Calculated properties

Ti-Ni-Zn compound Ti2Ni3Zn (P-3m1, trigonal)
functional: r2SCAN meta-GGA
V/N: 12.7 Å³/atom

Cr-Cu compound CrCu4 (P-1, triclinic)
functional: DFT (PBEsol)
remark: not the ground state
V/N: 11.9 Å³/atom